Simulation summary

## Zn(IO3)2 (P21)
r2SCAN results
static dielectric constant κ: 8

## NiMnS2 (Pmc21)
HSE06 results
calculated smallest direct band-gap energy Eg,dir: 1.16 eV